First-principles data

When Si$_{\mathrm{Ga}}$ in wurtzite GaP (at the chemical potential limit most favorable to the defect) is calculated with r2SCAN with HSE06 band edges (remark: further charges may be stable), the energy of formation for net charge +1 with the electron chemical potential at the VBM is -0.74 eV and the energy of formation for net charge -1 with the electron chemical potential at the VBM is 3.46 eV. When Ca vacancy in Ca3SeS2 in P-3m1 (site 1a at 0 0 0, in the growth that favours it most) is calculated with r2SCAN with HSE06 band edges, the energy of formation for net charge +2 with the electron chemical potential at the VBM is 2.70 eV, the energy of formation for net charge -1 with the electron chemical potential at the VBM is 3.41 eV and the energy of formation for net charge -2 with the electron chemical potential at the VBM is 4.10 eV. When Bi$_{\mathrm{Ag}}$ in AgBi$_{2}$ClSe$_{3}$ in P2$_{1}$/m (at the chemical potential limit most favorable to the defect) is calculated with r2SCAN+rVV10 with HSE06 band edges (remark: further charges may be stable), the energy of formation for net charge +2 with the electron chemical potential at the VBM is -1.10 eV, the energy of formation for net charge +1 with the electron chemical potential at the VBM is 0.00 eV and the energy of formation for net charge 0 with the electron chemical potential at the VBM is 1.10 eV. When V$_{\mathrm{Te}}$ in Pb$_{3}$SnTe$_{4}$ in P4/mmm (Wyckoff 1d, x = 0.5, y = 0.5, z = 0.5, most favourable chemical potentials for this defect) is calculated with r2SCAN+rVV10 with HSE06 band edges (remark: further charges may be stable), the energy of formation for net charge +3 with the electron chemical potential at the VBM is 1.69 eV, the energy of formation for net charge +2 with the electron chemical potential at the VBM is 1.14 eV, the energy of formation for net charge +1 with the electron chemical potential at the VBM is 1.46 eV and the energy of formation for net charge 0 with the electron chemical potential at the VBM is 1.70 eV.